Calculated properties

Calculations on GdNaCs2H4F2 (space group #139) with r2SCAN+rVV10 yield a unit cell volume (20 atoms) of 380.0 Å³ and a volume per atom of 19.00 Å³.